First-principles data

[DFT-HSE06] rhombohedral BaTiO3 (R3m, rhombohedral), at p = 5 GPa: calculated E_g = 3.5 eV; vs measured: BaTiO3 (P4mm) at ambient pressure: band gap = 3.3 eV
[r2SCAN+rVV10] PdSe5 (P-1, triclinic): exfoliation energy per unit area = 21.7 meV/Å²
[r2SCAN+rVV10] BiSBr (Pnma): ρ_calc = 6.09 g/cm^3, cohesive energy (E_coh) = 2.98 eV/atom; vs measured: density = 6.83 g/cm³ (298 K, X-ray)
[GW (G0W0 from PBEsol)] cubic AlP, at p = 3 GPa: calculated E_g = 2.2 eV; vs measured: AlP (F-43m) at ambient pressure: band gap = 2.5 eV (300 K)
[DFT-r2SCAN] monoclinic Rb2MoO4: heat of formation = -2.3 eV/atom; vs measured: formation enthalpy = -1493.7 kJ/mol, or -2.2116 eV/atom
[DFT-PBEsol] Pd3Cu3Sn2 (P-6m2), on the lattice of Ni3Cu3Sn2: phonon-induced electrical resistivity parallel to the basal plane at 300 K = 9.943 μΩ cm, ρ_c (phonon-limited, 300 K) = 4.855 μΩ cm, electron-phonon mass enhancement parameter λ = 0.220, electronic MFP λ_e (T = 300 K) = 14.98 nm
[r2SCAN+U] K3NiF6 (R-3m, rhombohedral): ρ_calc = 2.83 g/cm^3
[DFT-PBE] Ta2WB4 (Immm, orthorhombic): elastic shear modulus = 194 GPa, elastic modulus (E) = 480 GPa
[r2SCAN+rVV10] BaMgF4 (Cmc21, orthorhombic): ρ_calc = 4.64 g/cm^3, energy relative to the most stable decomposition products = 8 meV atom⁻¹, cohesive energy (E_coh) = 5.33 eV/atom; vs measured: density = 4.5 g/cm³
[r2SCAN+U] RbFeF5 (Immm, orthorhombic): magnetization M = 0.0 μB per atom
[linear response in LDA] Ho2Ni3B6 (Cmmm, orthorhombic): largest Stoner product = 0.62
[DFT-r2SCAN] Li2Ag2GeS4 (Ccce, orthorhombic): ρ_calc = 3.40 g/cm^3, energy relative to the most stable decomposition products = 36 meV atom⁻¹, cohesive energy (E_coh) = 3.44 eV/atom
[r2SCAN+rVV10] GeC4F2 (C2/m), no spin: V/N = 14 Å^3/atom
[DFT-r2SCAN] Ca4Pd3Si13 (P4mm, tetragonal): magnetization M = 0.0 μB per atom
[DFT-r2SCAN] Ga5Te8 (P-42m, tetragonal), (001)-oriented surface: E_vac − E_F = 5.2 eV
[r2SCAN] 4H polytype of SiC containing 10^20.3 Al dopant atoms/cm³ after growth at 2100 °C with anion share 1 (remark: in holes, at the solubility limit): log10 doping limit (cm⁻³) = 20.57
[WC] hexagonal MoP, at p = 2 GPa: density of states N(E) averaged over approximately E_F ± 0.2 eV = 0.380 states/eV per atom, average v_F = 6.341 10⁵ m/s
[r2SCAN+rVV10] Fe2CoOs (Fm-3m, cubic): ρ_calc = 12.04 g/cm^3, energy relative to the most stable decomposition products = 200 meV atom⁻¹, cohesive energy (E_coh) = 5.78 eV/atom, density of states at the Fermi energy = 0.33 per eV per atom
[PBE+D3(BJ)] WSSe (R3m, rhombohedral), nanosheet, number of layers: 2: energy of cleavage = 0.6 J/m^2
[DFT (LDA)] HfTiC2 (P4/mmm, tetragonal): V/N = 11 Å^3/atom
[DFT-r2SCAN] Ca2TiGeO6 (P21/m, monoclinic) (remark: without LO-TO splitting): highest-frequency Γ mode without LO–TO splitting = 825 cm⁻¹
[DFT-PBEsol] RbKTe (F-43m, cubic): ρ_calc = 2.950 g/cm^3, mean nearest-neighbour (NN) spacing = 3.586 Å, lattice parameter along the a axis = 8.280 Å, average distance from K to its 4 nearest neighbors = 3.586 Å, average distance from Rb to its 4 nearest neighbors = 3.586 Å
[DFT-r2SCAN] Bi2HfWO8 (C2, monoclinic): V/N = 19 Å^3/atom
[DFT-PBEsol] MgZnO2 (C2/m, monoclinic): heat of formation = -2.1 eV/atom